DFT-PBEsol predicts that WV4Zr (F-43m, #216) has a unit cell volume of 355.8 Å³ and a number of formula units Z of 4.

BEEF-vdW predicts that Sr9Te2Se (C2/m, #12) has a cell volume V of 1170 Å³ and a number of atoms in the cell of 24.

r2SCAN+rVV10 predicts that ZrAsTe (Immm, #71) has a volume of the unit cell (12 atoms) of 284.9 Å³.

DFT-r2SCAN gives WBe3N4 (Pmn21, #31) a cell volume V of 142.4 Å³ and a number of atoms in the cell of 16.

MS0 gives Ga2Au2MgSr (P-3m1, #164) a volume of the unit cell of 127.6 Å³ and a number of atoms in the cell of 6.

DFT-r2SCAN predicts that Sc2Cu2Sr3O5Se2 (I4/mmm, #139) has a unit cell volume (28 atoms) of 448.6 Å³.

DFT-r2SCAN predicts that LuSbO4 (I41/a, #88) has a cell volume of 290.2 Å³, a number of atoms in the cell of 24 and a volume per atom of 12.09 Å³.

r2SCAN+rVV10 predicts that Ga2PbI2Br2 (C2/m, #12) has a conventional cell volume of 502.3 Å³, a number of atoms in the cell of 14 and a volume per atom of 35.88 Å³.

HSEsol gives Al2ZnSe4 (Pmm2, #25) a conventional cell volume (Z = 1) of 166.0 Å³.

r2SCAN+rVV10 gives Sn2HfS2Se4 (P3m1, #156) a volume of the conventional unit cell of 224.6 Å³ and a number of atoms in the cell of 9.

r2SCAN+rVV10 gives Rb2IO6N (Pc, #7) a conventional cell volume (20 atoms) of 336.6 Å³ and a volume per atom of 16.83 Å³.

DFT-PBEsol predicts that Cu5Te4 (Pmm2) has a cell volume of 181.6 Å³, a number of atoms in the cell of 9 and a volume per atom of 20.18 Å³.

vdW-DF2 gives Cu5Hg2Al (I4/mmm) (remark: doubtful: it relaxed to a cell whose proportions differ from the given one's by over 8%) a cell volume V of 247.3 Å³ and a number of formula units Z of 2.

r2SCAN+rVV10 gives SiSb4 (P-3m1) a unit cell volume (80 atoms) of 2295 Å³.

DFT-PBEsol predicts that Mo4TiSc (F-43m, #216) has a conventional cell volume (Z = 4) of 408.5 Å³ and a volume per atom of 17.02 Å³.

rigid-ion Morse (force field) gives GeO2 (R32, #155) a volume of the conventional unit cell (hexagonal axes) of 547.2 Å³ and a number of atoms in the cell of 27.